Calculated properties

- Ba3LuV2O9 in P6_3/mmc, no. 194: PBE+U (remark: another spin order may be lower) total magnetic moment per formula unit 1.01 μB
- CaLa3CI3 in P-31m, no. 162: r²SCAN+rVV10 magnetic moment per formula unit 0.00 μB
- HfZr3C4 in Pm-3m, no. 221: DFT (r2SCAN) magnetic moment 0.00 μB per formula unit
- CuGa2Te3I in Cm: r²SCAN+rVV10 net moment 0.00 μB/formula unit
- CoPt2Ni in Pmmm, no. 47: DFT (PBEsol) net moment 3.36 μB/formula unit
- HfNi4As4 in Imm2, no. 44: r²SCAN+rVV10 net magnetic moment 0.00 μB per formula unit
- Zr10Sn3Bi3 in P-62m, no. 189: r²SCAN+rVV10 magnetic moment 0.00 μB per formula unit
- KNaF2 in P6_3/mmc, no. 194: r²SCAN+rVV10 net magnetic moment 0.00 μB per formula unit